Calculated properties

crystal, symmetry, system, functional, surface ionisation energy [eV]
C5H5CoN5O3, P-1, "(010) surface, ending in N over H, from the bulk band edges", r2SCAN+rVV10, 5.94